Formula, Symmetry, System, Functional, Remark, Result
Gd4Zr3O12, "P-1, No. 2", -, DFT-r2SCAN, -, shear modulus 73.7 GPa; Young's modulus 193 GPa; Poisson ratio 0.31; density 7.06 g/cm³; hydrostatic bulk modulus 164 GPa; universal anisotropy index 0.26
ErTmH2I4, "P-6m2, No. 187", -, DFT-HSE06, 4f levels left out, theoretical band gap 3.67 eV
Ca2AuO2I, "R-3m, No. 166", -, DFT-r2SCAN, -, density 5.591 g/cm³; mean distance to the nearest neighbour 2.326 Å; lattice constant a 3.884 Å; lattice constant c 29.74 Å; mean distance from the I site to its 18 nearest neighbours 3.631 Å
ScGaSe2O6F2, "Pm, No. 6", fixed LuScSe2O6F2 cell, DFT-r2SCAN, without LO-TO splitting, top optical phonon 833 cm-1